Simulation summary

formula & symmetry & theory & total magnetic moment [μB/formula unit] \\
\hline
Co$_3$Fe$_4$Ni & No. 123 & LDA & 16.29 \\